TPSS predicts that LaInSeTe (space group R3m) has a unit cell volume (hexagonal axes, 12 atoms) of 414.2 Å³ and a volume per atom of 34.52 Å³.
DFT-r2SCAN gives Lu3RhAg2Sn3 (space group P-62m) a unit cell volume (Z = 1) of 193.7 Å³ and a volume per atom of 21.52 Å³.